Computed values

| Formula | Space group | Functional | Magnetization M [μ_B/atom] |
|---|---|---|---|
| monoclinic Cr₃Te₂S₂ | C2/m, monoclinic | DFT-r2SCAN | 1.43 |
| HfFeAl | Cmcm | DFT-r2SCAN | 0.00 |